Simulation summary

[PET-MAD-S 1.6+D3(BJ) (machine-learned potential)] TeCl3 (Cm, monoclinic): cell volume = 473.7 Å³, number of atoms in the cell = 16, volume per atom = 29.61 Å³
[r²SCAN] NbCo6Cu5 (Cmmm, orthorhombic) (remark: doubtful: it relaxed to a cell whose proportions differ from the given one's by over 8%): cell volume (Z = 2) = 283.6 Å³
[WC] Zn2ScPd2 (C2/m, monoclinic): cell volume (Z = 2) = 151.7 Å³
[r²SCAN] Ca2Ge3 (C2/m, monoclinic): cell volume (10 atoms) = 244.9 Å³
[PBEsol] Co3NiSi4 (R3): cell volume (hexagonal axes, Z = 3) = 256.0 Å³
[r2SCAN+D3(BJ)] HgZnSe2 (R3m): cell volume (hexagonal axes) = 307.1 Å³, number of formula units Z = 3
[r²SCAN] Be2BAsSeS (P3m1, trigonal): cell volume = 90.60 Å³, number of formula units Z = 1, volume per atom = 15.10 Å³
[r²SCAN] Mg3Al4C4S (P63/mmc, hexagonal): cell volume = 295.4 Å³, number of atoms in the cell = 24